{"formula": "Co₆MoTi", "sg": "P6̄m2, #187", "xc": "EAM (force field)", "cell volume V [Å³]": 99.04, "number of formula units Z": 1}
{"formula": "AgLiNbO₆Ta", "sg": "C2, #5", "xc": "SevenNet-0 (machine-learned potential)", "unit cell volume (Z = 2) [Å³]": 273.0}
{"formula": "BiBr₂F", "sg": "Cmc2₁, #36", "xc": "optB86b-vdW", "unit cell volume [Å³]": 446.9, "number of formula units Z": 4}
{"formula": "cubic perovskite caesium lead fluoride", "xc": "HSE", "unit cell volume [Å³]": 115.4, "number of formula units Z": 1}
{"formula": "ZrSe2", "sg": "Pca21", "xc": "SevenNet-l3i5 (machine-learned potential)", "unit-cell volume [Å³]": 283.0, "number of atoms in the cell": 12, "volume per atom [Å³]": 23.58}
{"formula": "MoNb₁₂Ta₃", "sg": "Amm2, #38", "xc": "SG4", "unit cell volume (Z = 2) [Å³]": 556.4}
{"formula": "Tl2SeO3", "sg": "P-3", "xc": "r2SCAN+rVV10", "volume of the conventional unit cell (12 atoms) [Å³]": 239.5, "volume per atom [Å³]": 19.96}
{"formula": "Ge₂N₈Si₃Zr", "sg": "Pm, #6", "xc": "MACE-MPA-0 (machine-learned potential)", "cell volume (Z = 1) [Å³]": 173.1, "volume per atom [Å³]": 12.37}
{"formula": "AgInSc₂", "sg": "P4/mmm, #123", "xc": "GGA-PBEsol", "cell volume [Å³]": 82.61, "number of formula units Z": 1, "volume per atom [Å³]": 20.65}
{"formula": "GaNbW", "sg": "I4mm, #107", "xc": "GGA-PBEsol", "cell volume V [Å³]": 96.24, "number of atoms in the cell": 6}
{"formula": "Lu2Ru3Pt", "sg": "R-3m", "xc": "r²SCAN", "cell volume (hexagonal axes, Z = 3) [Å³]": 310.4}
{"formula": "Al₂GaO₁₀Sc₃Zn", "sg": "P2/m, #10", "xc": "r²SCAN", "conventional cell volume (34 atoms) [Å³]": 365.2, "volume per atom [Å³]": 10.74}
{"formula": "Ga₃InSSe₃", "sg": "P3m1, #156", "xc": "SevenNet-l3i5+D3(BJ) (machine-learned potential)", "unit cell volume [Å³]": 199.9, "number of atoms in the cell": 8}
{"formula": "CoNb₅Si₂", "sg": "P4̄m2, #115", "xc": "MS0", "cell volume (8 atoms) [Å³]": 123.6}
{"formula": "As₂BaCoCu", "sg": "I4̄m2, #119", "xc": "GGA-PBE", "unit cell volume [Å³]": 208.2, "number of atoms in the cell": 10}
{"formula": "CaNiSi", "sg": "P4/nmm, #129", "xc": "r²SCAN", "unit cell volume [Å³]": 110.2, "number of atoms in the cell": 6, "volume per atom [Å³]": 18.37}